VIrPt2 [P4/mmm] | r²SCAN | formation energy relative to the convex hull 60 meV atom⁻¹ | cohesive energy (E_coh) 6.26 eV atom⁻¹ | DOS at E_F 0.93 per eV per atom | γ_band 8.80 mJ/(mol K²) | theoretical density 18.23 g/cm^3 | ΔH_f (incl. SOC) -0.465 eV atom⁻¹